Computed values

Task: estimate the DFT (PBEsol) result for Sr2N (space group R-3m).
Answer: unit cell volume (hexagonal axes) 257.2 Å³ and number of formula units Z 3

Q: What does GFN1-xTB (tight binding) give for 3C-SiC (space group F-43m)?
A: The unit cell volume (8 atoms) is 90.17 Å³ and the volume per atom is 11.27 Å³.

Task: estimate the DFT (PBEsol) result for LaPtSi2 (space group Cmcm).
Answer: unit cell volume (Z = 4) 307.1 Å³

Task: estimate the rev-vdW-DF2 result for Ca2NBr (space group R-3m).
Answer: unit cell volume (hexagonal axes, 12 atoms) 240.9 Å³

Task: estimate the Stillinger-Weber (force field) result for Cd2Hg2SeTe3 (space group P3m1).
Answer: unit cell volume 259.1 Å³ and number of formula units Z 1

Q: What does HSE06 hybrid DFT give for HfZr2MoN4 (space group P-6m2)?
A: The unit cell volume is 89.83 Å³ and the number of atoms in the cell is 8.

Q: What does PET-OMat-S (machine-learned potential) give for Ti (space group Pm-3n)?
A: The unit cell volume is 138.2 Å³, the number of atoms in the cell is 8 and the volume per atom is 17.27 Å³.

Task: estimate the r2SCAN+rVV10 result for BiAuHfTe4 (space group P2/m).
Answer: unit cell volume (Z = 1) 226.4 Å³

Task: estimate the GFN1-xTB (tight binding) result for SnSi5 (space group R32).
Answer: unit cell volume (hexagonal axes) 833.9 Å³ and number of formula units Z 6

Task: estimate the SevenNet-0 (machine-learned potential) result for Zr3S (space group P6322) (remark: doubtful: it relaxed to a cell whose proportions differ from the given one's by over 8%).
Answer: unit cell volume 176.1 Å³ and number of atoms in the cell 8

Q: What does r2SCAN+rVV10 give for CsScCdPo3 (space group Cmcm)?
A: The unit cell volume is 890.2 Å³ and the number of atoms in the cell is 24.

Task: estimate the rev-vdW-DF2 result for Ge2SSe (space group P21/m).
Answer: unit cell volume 177.5 Å³ and number of atoms in the cell 8

Task: estimate the MACE-MPA-0 (machine-learned potential) result for C54-TiSi2.
Answer: unit cell volume 335.9 Å³ and number of formula units Z 8

Task: estimate the Stillinger-Weber (force field) result for Cd5ZnS5Se (space group P31m).
Answer: unit cell volume (12 atoms) 293.3 Å³

Task: estimate the HSE06 hybrid DFT result for Ba3SeO6 (space group R-3).
Answer: unit cell volume (hexagonal axes, 30 atoms) 470.7 Å³

Q: What does DFT (PBEsol) give for Ba6ZrO8 (space group Fm-3m)?
A: The unit cell volume (60 atoms) is 1215 Å³.

Q: What does PET-OMat-S (machine-learned potential) give for PbSi2C2Sn (space group P3m1)?
A: The unit cell volume (Z = 1) is 109.1 Å³ and the volume per atom is 18.19 Å³.

Task: estimate the r2SCAN meta-GGA result for TaTiZn4 (space group Pmmm).
Answer: unit cell volume 89.71 Å³, number of atoms in the cell 6 and volume per atom 14.95 Å³

Task: estimate the r2SCAN+U result for AgMn4O8 (space group C2/m).
Answer: unit cell volume 334.1 Å³, number of atoms in the cell 26 and volume per atom 12.85 Å³

Q: What does r2SCAN+rVV10 give for Cs2TeI4 (space group P4/mmm)?
A: The unit cell volume is 357.1 Å³, the number of atoms in the cell is 7 and the volume per atom is 51.01 Å³.

Task: estimate the r2SCAN meta-GGA result for Rb3AuF7 (space group P4/mbm).
Answer: unit cell volume (22 atoms) 403.0 Å³

Q: What does HSE06+D3 give for Bi4Te4SeS (space group P2/m)?
A: The unit cell volume is 320.6 Å³ and the number of atoms in the cell is 10.

Task: estimate the EAM (force field) result for WFePt2 (space group I4/mmm).
Answer: unit cell volume (8 atoms) 116.1 Å³ and volume per atom 14.52 Å³

Task: estimate the r2SCAN meta-GGA result for Ac2RuPd (space group Fm-3m).
Answer: unit cell volume 416.0 Å³ and number of formula units Z 4